Simulation summary

Compound	Space group	Case	Theory	Result	expt.
zinc-blende ZnS	F-43m, #216	-	LDA	computed E$_{gap}$ 2.13 eV	band gap 3.6 eV (β, 0 K)
rhombohedral strontium silver telluride (Sr$_{3}$Ag$_{2}$Te$_{2}$)	R-3m, #166	-	r2SCAN	D$_{calc}$ 5.26 g/cc; energy above the convex hull of competing phases 26 meV atom⁻¹; atomisation energy per atom 3.50 eV/atom; D(E$_{F}$) 0.16 per eV per atom	-
hexagonal molybdenum nitride (Mo$_{5}$N$_{6}$)	P6$_{3}$/mcm, #193	(10-12) facet	r2SCAN	vacuum work function 4.33 eV	-
Cs4LiSiO4	P-1	(110) surface	PBE	vacuum work function 1.82 eV	-
trigonal indium aluminum nitride (InAlN$_{2}$)	P3m1, #156	-	GW (G₀W₀@PBEsol)	computed smallest valence-to-conduction band gap at the same k-point 1.946 eV	Al0.5In0.5N (alloy, wurtzite, P63mc): optical gap 2.56 eV (film, sputtered on sapphire, degenerate n-type 10^20-10^21 cm-3, Burstein-Moss shifted)
CeScO3	Pnma	-	PBE	D$_{calc}$ 5.82 g/cc; energy above the convex hull of competing phases 12 meV atom⁻¹; atomisation energy per atom 6.99 eV/atom	-
orthorhombic WMoNSi	Pmm2, #25	at the lattice parameters of WMoCSi	PBE	density of electronic states g(E) within roughly 0.2 eV on either side of the Fermi level 0.450 states/eV per atom; average electron speed at the Fermi level 4.002 10⁵ m/s	-
MgZnO2	P3m1	+1% biaxial strain in the (0001) plane	PBEsol	compression modulus 126 GPa	-